Computed values

BBr3 [P63/m, hexagonal]; r²SCAN+rVV10; effective mass of electrons in the (001) plane: 1.8 m_e; c-axis electron effective mass: 5.1 m_e
BaBiAuTe3 [P21/m, monoclinic]; r²SCAN+rVV10; electron mass parallel to the b-axis: 0.13 m_e; effective mass of conduction electrons along a direction inclined 3° to the reciprocal lattice vector a*: 0.48 m_e; effective mass m_n* for electrons 3° away from the c axis: 2.9 m_e
K5AgSb2 [R-3m, rhombohedral]; r²SCAN+rVV10; effective mass of electrons in the (001) plane: 0.24 m_e; c-axis electron effective mass: 0.19 m_e
CsTlIn2Br8 [I-4, tetragonal]; r²SCAN+rVV10; effective mass of electrons in the (001) plane: 1.1 m_e; c-axis electron effective mass: 1.3 m_e